Simulation summary

At the r2SCAN+rVV10 shifted to the HSE06 gap level, MgPb2As2 (Cmc21) shows a refractive index for 589 nm light polarised parallel to the a-axis of 5.31, a real part of the refractive index for E ∥ b at 589 nm of 5.29 and a real part of the refractive index for E ∥ c at 589 nm of 4.13.